Calculated properties

[SevenNet-0 (machine-learned potential)] PdLa₂Si in Amm2 (remark: without LO-TO splitting): maximum zone-center phonon frequency (no LO-TO splitting) = 211 cm^-1
[DFT (PBEsol)] ZnK₂GeCl₆ in R3, +1.5% (10-10) biaxial strain (remark: without LO-TO splitting): maximum zone-center phonon frequency (no LO-TO splitting) = 346 cm^-1